Computed values

crystal & method & remark & calculated optical band gap (Tauc) [eV] & n at 633 nm \\
\hline
amorphous HfO$_{2}$-Al$_{2}$O$_{3}$-BaO (17.4 mol% BaO and 16.3 mol% Al$_{2}$O$_{3}$, balance HfO$_{2}$) & r2SCAN with HSE06's shift & a learned potential made the glass & 5.655 & 1.931 \\
amorphous ZrO$_{2}$/La$_{2}$O$_{3}$-doped HfO$_{2}$ (20.7 mol% ZrO$_{2}$ and 3.6 mol% La$_{2}$O$_{3}$) & r2SCAN with HSE06's shift & a learned potential made the glass & 5.359 & 2.081 \\